First-principles data

Compound; Space group; System; Functional; Largest moment of an atom by PBEsol+U+V [μB]
AlMnSbO₅; No. 55; element: Mn; PBEsol+U+V (U and V by linear response); 2.76